Calculated properties

compound	symmetry	theory	result
Ca2Rh2AsP	Pmc21	DFT-r2SCAN	44 component of the elastic stiffness tensor in Voigt notation 32.7 GPa; 55 component of the elastic stiffness tensor in Voigt notation 34.7 GPa; 66 component of the elastic stiffness tensor in Voigt notation 29.2 GPa
BiRe2O6	C2/c	DFT-r2SCAN	44 component of the elastic stiffness tensor in Voigt notation 189 GPa; 55 component of the elastic stiffness tensor in Voigt notation 81.1 GPa; 66 component of the elastic stiffness tensor in Voigt notation 80.9 GPa; 15 component of the elastic stiffness tensor in Voigt notation -35.7 GPa; 25 component of the elastic stiffness tensor in Voigt notation -13.7 GPa; 35 component of the elastic stiffness tensor in Voigt notation -44.7 GPa
Sn$_3$Ho$_2$Pb$_3$S$_{12}$	No. 26	DFT-r2SCAN	11 component of the elastic stiffness tensor in Voigt notation 108 GPa; 12 component of the elastic stiffness tensor in Voigt notation 35.8 GPa; 13 component of the elastic stiffness tensor in Voigt notation 34.8 GPa; 22 component of the elastic stiffness tensor in Voigt notation 90.4 GPa; 23 component of the elastic stiffness tensor in Voigt notation 36.5 GPa; 33 component of the elastic stiffness tensor in Voigt notation 92.9 GPa
Zn$_2$Ni$_4$Y$_3$	No. 12	DFT-r2SCAN	11 component of the elastic stiffness tensor in Voigt notation 135 GPa; 12 component of the elastic stiffness tensor in Voigt notation 75.6 GPa; 13 component of the elastic stiffness tensor in Voigt notation 68.7 GPa; 22 component of the elastic stiffness tensor in Voigt notation 163 GPa; 23 component of the elastic stiffness tensor in Voigt notation 89.0 GPa; 33 component of the elastic stiffness tensor in Voigt notation 143 GPa